Compound; Space group; Case; Method; Remark; Result
wurtzite-derived Zn₂PN₃; -; +2% (010) biaxial strain; r²SCAN; -; "frequency of the lowest Γ-point optical mode (negative values denote imaginary frequencies) 129.0 1/cm; mean high-frequency relative permittivity 5.082; n_avg (long-wavelength limit, mean over directions) 2.254"
AgYScAl; F-43m; -; PBEsol; -; frequency of the lowest Γ-point optical mode (negative values denote imaginary frequencies) 80.61 1/cm
NaIF2; P63/mmc; -; LDA; -; frequency of the lowest Γ-point optical mode (negative values denote imaginary frequencies) -86.63 1/cm
americium oxybromide (AmOBr); -; 2D sheet, both in-plane lattice constants changed by +0.75%; PBEsol; -; frequency of the lowest Γ-point optical mode (negative values denote imaginary frequencies) 64.25 1/cm
ordered Ca₂SeBr₀.₅Cl₁.₅; Cm; -; PBEsol; -; "frequency of the lowest Γ-point optical mode (negative values denote imaginary frequencies) 70.20 1/cm; mean high-frequency relative permittivity 3.689; n_avg (long-wavelength limit, mean over directions) 1.921"
indium nitride (InN); P6̄m2; -; PBEsol; -; frequency of the lowest Γ-point optical mode (negative values denote imaginary frequencies) 202.3 1/cm
intermetallic CaPtLi₂; P4/mmm; in the unit cell of CaPtAu₂; optPBE-vdW; -; frequency of the lowest Γ-point optical mode (negative values denote imaginary frequencies) -66.18 1/cm
strontium silver selenide (SrAg₂Se₂); P3̄m1; -; HISS+SOC; -; frequency of the lowest Γ-point optical mode (negative values denote imaginary frequencies) 54.98 1/cm
ZrTi2AgN; P4/mmm; -1% uniaxial strain along [110]; HSE06; -; frequency of the lowest Γ-point optical mode (negative values denote imaginary frequencies) 120.0 1/cm
cadmium indium bismuth oxide (Cd₂InBiO₆); R3; -; vdW-DF-cx; -; frequency of the lowest Γ-point optical mode (negative values denote imaginary frequencies) 96.92 1/cm
Cd₂Hg₄STe₅; P3m1; uniaxial strain ε = +0.5% along [11̄00]; Stillinger-Weber (force field); -; frequency of the lowest Γ-point optical mode (negative values denote imaginary frequencies) 20.60 1/cm
rocksalt tin telluride; -; +2% (111) biaxial strain; PBEsol; doubtful: the k-mesh, or the interpolation on it, may be too coarse; frequency of the lowest Γ-point optical mode (negative values denote imaginary frequencies) -26.32 1/cm
C49 zirconium disilicide; -; at 6 gigapascals; HSE06; -; frequency of the lowest Γ-point optical mode (negative values denote imaginary frequencies) 171.2 1/cm
D019 WCo3; P63/mmc; -2% biaxial strain in the (0001) plane; EAM (force field); -; frequency of the lowest Γ-point optical mode (negative values denote imaginary frequencies) -85.63 1/cm
Bi₃O₄I; P4/mmm; -; PBEsol; -; "frequency of the lowest Γ-point optical mode (negative values denote imaginary frequencies) 56.18 1/cm; mean high-frequency relative permittivity 7.652; n_avg (long-wavelength limit, mean over directions) 2.766; double refraction (n_e − n_o) -0.240"
magnesium silver fluoride (MgAgF₄); P2₁/c; -; r²SCAN; -; frequency of the lowest Γ-point optical mode (negative values denote imaginary frequencies) 42.32 1/cm
Mg₄P₂O; I4/mmm; -; r²SCAN; -; frequency of the lowest Γ-point optical mode (negative values denote imaginary frequencies) 122.0 1/cm
zincblende beryllium sulfide; F4̄3m; +3% (001) biaxial strain, out-of-plane dimension fixed; r²SCAN; -; frequency of the lowest Γ-point optical mode (negative values denote imaginary frequencies) 507.4 1/cm
Cs2NaTaSe4; I-42m; -; PBEsol; -; "frequency of the lowest Γ-point optical mode (negative values denote imaginary frequencies) 32.23 1/cm; mean high-frequency relative permittivity 4.469; n_avg (long-wavelength limit, mean over directions) 2.114; double refraction (n_e − n_o) -0.031"
h-BN; P63/mmc; +3% shear strain between [1-100] and [0001]; GFN1-xTB (tight binding); -; frequency of the lowest Γ-point optical mode (negative values denote imaginary frequencies) 11.18 1/cm
intermetallic Hf₂RhPt₃; P4mm; in the unit cell of Hf₂RhAu₃; PBEsol; -; frequency of the lowest Γ-point optical mode (negative values denote imaginary frequencies) 54.40 1/cm
Al₇As₅Sb₂; R3m; at 3 gigapascals; HSE06; -; frequency of the lowest Γ-point optical mode (negative values denote imaginary frequencies) 36.34 1/cm
ordered Zr₀.₅Hf₀.₅Ga₃; P4/mmm; -; PBEsol; -; "frequency of the lowest Γ-point optical mode (negative values denote imaginary frequencies) 72.22 1/cm; ab-plane electron-phonon resistivity at 300 K 12.33 μΩ·cm; phonon contribution to the c-axis resistivity at 300 K 12.32 μΩ·cm; electron-phonon coupling parameter 0.586; electron MFP at 300 K 7.553 nm"
intermetallic ScPtPdIn; F4̄3m; -3.6% (111) biaxial strain; r²SCAN; -; frequency of the lowest Γ-point optical mode (negative values denote imaginary frequencies) 73.09 1/cm
LaRu₂SiAs; I4mm; -1% (001) biaxial strain; PET-MAD-S 1.6 (machine-learned potential); -; frequency of the lowest Γ-point optical mode (negative values denote imaginary frequencies) 97.24 1/cm
sulfur dioxide (SO₂); C2/c; -; r2SCAN+D3(BJ); -; frequency of the lowest Γ-point optical mode (negative values denote imaginary frequencies) -232.5 1/cm
MoPt2-type VPt₂; -; -1% (001) biaxial strain; r²SCAN; -; frequency of the lowest Γ-point optical mode (negative values denote imaginary frequencies) 110.9 1/cm
Cu2CdSiSeTe3; Cm; -2% uniaxial strain along [100]; HSE06; -; frequency of the lowest Γ-point optical mode (negative values denote imaginary frequencies) 45.54 1/cm
intermetallic ZrTa₂Rh₉; P3̄m1; uniaxial strain ε = +1% along [112̄0]; r²SCAN; -; frequency of the lowest Γ-point optical mode (negative values denote imaginary frequencies) 94.50 1/cm
intermetallic HfZr₂; P6/mmm; -0.5% (0001) biaxial strain; HSE03; -; frequency of the lowest Γ-point optical mode (negative values denote imaginary frequencies) 109.7 1/cm
gallium trichloride (GaCl₃); R3̄; at 3 gigapascals; LDA; -; frequency of the lowest Γ-point optical mode (negative values denote imaginary frequencies) 98.36 1/cm
intermetallic Ta₂Co; I4/mcm; -2% (110) biaxial strain; HSE06; -; frequency of the lowest Γ-point optical mode (negative values denote imaginary frequencies) 65.53 1/cm